First-principles data

Task: estimate the BEEF-vdW result for TiRhNiAl [F-43m].
Answer: cell volume (Z = 4) 220.3 Å³

Task: estimate the HSE06+D3 result for W17MoSe36 [P-6m2, No. 187].
Answer: volume of the unit cell 1021 Å³ and number of atoms in the cell 54

Task: estimate the DFT (LDA) result for GaBP2 [Cm, No. 8].
Answer: unit cell volume 245.6 Å³ and number of atoms in the cell 16

Q: What does r²SCAN0 give for AcAlF6 [R-3m]?
A: The cell volume (hexagonal axes) is 289.0 Å³, the number of formula units Z is 3 and the volume per atom is 12.04 Å³.

Q: What does DFT (LDA) give for Sc2O2Se [I4/mmm]?
A: The unit cell volume (10 atoms) is 139.7 Å³.

Task: estimate the hybrid DFT (HSE06) result for Mg2CuScS4 [Fmm2, No. 42].
Answer: cell volume V 704.5 Å³ and number of atoms in the cell 32

Q: What does PET-MAD-S 1.6 (machine-learned potential) give for dipotassium ditelluride [Pbam, No. 55]?
A: The unit cell volume is 285.2 Å³, the number of atoms in the cell is 8 and the volume per atom is 35.65 Å³.

Task: estimate the DFT (PBEsol) result for CuHg3Co4S8 [R-3m, No. 166].
Answer: volume of the unit cell (hexagonal axes) 818.4 Å³ and number of formula units Z 3

Q: What does SevenNet-l3i5 (machine-learned potential) give for LiRuY2 [Fm-3m]?
A: The unit-cell volume (Z = 4) is 338.4 Å³ and the volume per atom is 21.15 Å³.

Q: What does DFT (r2SCAN) give for Y2PtAg [Fm-3m]?
A: The volume of the conventional unit cell is 355.4 Å³ and the number of atoms in the cell is 16.

Task: estimate the DFT (r2SCAN) result for BaPt3Al5 [Cmcm].
Answer: volume of the unit cell 693.4 Å³, number of atoms in the cell 36 and volume per atom 19.26 Å³

Task: estimate the SCAN+rVV10 result for Ga5P3Se3 [Pmm2, No. 25].
Answer: cell volume V 243.4 Å³ and number of formula units Z 1